DFT results

Cs₂ThI₅Cl (I4mm) was studied in r2SCAN+rVV10 shifted to the HSE06 gap, where its onset of direct absorption at 1 per μm equals 3.99 eV, its calculated onset above band gap equals 0.20 eV, its onset of direct absorption at 10 per μm equals 4.21 eV, its direct absorption at 589 nm equals 0.00 per μm and its efficiency of an ideal solar cell 0.5 μm thick by direct absorption equals 0.0 %. Within r2SCAN+rVV10, ordered W₀.₂₅Mo₀.₇₅Se₂ (P6̄m2) (temperature: 600 K) is found to have a median speed (heat carriers along the best direction) of 2.4 km/s and a median lifetime (heat carriers along the best direction) of 17 ps. Zr3W3Sb4Te10 (R3m) was studied in r2SCAN+rVV10, where its density equals 8.83 g/cm³, its energy above competing phases equals 160 meV/atom and its cohesive energy equals 4.33 eV/atom. double perovskite barium nickel tungstate was studied in PBE0 (remark: in its own antiferromagnetic order), where its magnetic moment equals 0.00 μB/atom. Ba₂ScPuO₆ (barium scandium plutonium oxide) (Fm3̄m) was studied in r2SCAN, where its formation energy equals -3.37 eV/atom. Within r2SCAN + SOC, Dy2B4C (Immm) (remark: The undoped crystal's own electrons and holes change the coefficient by 10 μV/K or more up to 10²¹ per cm³ at 300 K, up to 10²¹ at 600 K and up to 10²¹ at 900 K, and the second set's often at heavier doping and lower temperature too. Those values, of which some even have their sign reversed, hang on the overlap, and on giving electrons and holes the same relaxation time. r2SCAN can close a real gap) is found to have a undoped Seebeck coefficient (c, 300 K) of -6 μV/K, a undoped Seebeck coefficient (c, 600 K) of -10 μV/K and a undoped Seebeck coefficient (c, 900 K) of -14 μV/K. HoICl₂ (C2/m) was studied in r2SCAN+rVV10, where its nearest neighbours (Ho–Cl) equals 2.62 Å and its nearest neighbours (Ho–I) equals 3.00 Å. Within r2SCAN, ZrMnSi₂ (zirconium manganese silicide) (Pbam) is found to have a formation energy of -0.65 eV/atom. YCuS₂ (yttrium copper sulfide) (P2/m) was studied in r2SCAN, where its mean Bader charge (Y) equals 1.98 e, its mean Bader charge (Cu) equals 0.50 e and its mean Bader charge (S) equals -1.24 e. intermetallic Hf₃TaAl₈ (R3m) was studied in r2SCAN, where its formation energy equals -0.44 eV/atom. A (112̄0)-oriented surface of Rb₄MnCl₆ (rubidium manganese chloride) (R3̄c) was studied in r2SCAN+U+rVV10, where its surface ionization energy equals 5.28 eV. Within HSE06 + SOC, electrons in β-InSe (P63/mmc) is found to have a Seebeck coefficient at 600 K (doping 1e+18 per cm³) of -323 μV/K and a Seebeck coefficient at 600 K (doping 1e+19 per cm³) of -146 μV/K. Within HSE06 + SOC, Sr₂MgSbAs (Cmc2₁) is found to have a undoped Seebeck coefficient (900 K) of -292 μV/K. Within HSE03, Y₂MoWO₈ (yttrium molybdenum tungsten oxide) (C2) (remark: doubtful) is found to have a calculated band gap of 0.94 eV. Cs₂In₂Cl₅ (cesium indium chloride) (Imma) was studied in r2SCAN+rVV10, where its mean Bader charge (Cs) equals 0.88 e, its mean Bader charge (In) equals 0.98 e and its mean Bader charge (Cl) equals -0.75 e. ordered Sc₀.₇₅Ga₀.₂₅N (C2/m) was studied in r2SCAN, where its density equals 4.915 g/cm³, its mean distance to the nearest neighbour equals 2.198 Å, its lattice constant a equals 10.38 Å, its lattice constant b equals 3.143 Å, its lattice constant c equals 5.470 Å and its β of the conventional cell equals 99.11 °.